Computed values

Crystal, Space group, Theory, Remark, Result
Ru₉Zn₇Sb₈, Fm3̄m, r²SCAN, "metallic, and in good metals electrons carry most of the heat", Pugh's ductility index (B/G) 1.94; vl 5.22 km s⁻¹; sound velocity vT (shear mode) 2.88 km s⁻¹; mean acoustic wave velocity 3.21 km s⁻¹; θD 368 K; minimal lattice thermal conductivity (k_min) 0.90 W/(m·K)
La₅Ta₂O₁₂, C2/m, HSE, -, size of the largest magnetic moment inside any tantalum atomic sphere 0.17 μB